Simulation summary

When a film of cubic ZrN(100) on cubic RbF(100) is calculated with r2SCAN+rVV10, the minimum interfacial distance is 2.24 Å and the dipole-induced potential shift at the interface is 2.27 eV.
We ran r2SCAN+rVV10 with HSE06 band edges on rhombohedral MgPdF₆(0001) contacted by rhombohedral Bi₄Se₃(0001) (remark: this method failed a lab check: a barrier's change between two metals on one substrate) and found that its electron barrier height is 0.53 eV and its hole barrier height is 3.71 eV.
When rhombohedral KYbS₂ [R3̄m] is calculated with r2SCAN, the minimum Yb–S interatomic distance is 2.73 Å and the minimum K–S interatomic distance is 3.19 Å.
We ran r2SCAN+rVV10 on rhombohedral Li₃Tl₃CaI₈ [R3̄m] and found that its distance to the convex hull is 29 meV/atom, its cohesive energy Ec is 2.90 eV per atom, its theoretical density is 5.22 g/cm3 and its formation energy E_f calculated with spin–orbit coupling (SOC) is -1.139 eV per atom.
When tetragonal Mn₃FeIr₁₂ [P4/mmm] is calculated with r2SCAN, the volume scaling exponent of the magnetic moment is 1.14 and the bulk modulus (K) is 290 GPa.
When tetragonal Sn₅PSe₄ [I4/mmm] is calculated with r2SCAN+rVV10, the bulk modulus B is 54 GPa.
When monoclinic C₂H₆ClCuSe [P2₁/c] is calculated with r2SCAN+rVV10, the principal component of the electric field gradient at the copper site is -2.44 ×10²¹ V/m², the Cu quadrupolar asymmetry parameter ηQ is 0.69, the magnitude of CQ(Cu) is 13.0 MHz, the max. NQR freq. (Cu) is 6.99 MHz, the principal component of the electric field gradient at the selenium site is -39.7 ×10²¹ V/m² and the Se quadrupolar asymmetry parameter ηQ is 0.59.
We ran r2SCAN+U shifted to the HSE06 gap on monoclinic CsNa₂Fe₃(P₂O₇)₂Cl [C2/c] and found that its n∞ is 1.68, its clamped-ion dielectric permittivity ε(∞) is 2.83, its refractive index n (λ = 589 nm) is 1.70, its long-wavelength Δn is 0.028, its birefringence (λ = 589 nm) is 0.030 and its Abbe number (νd) is 55.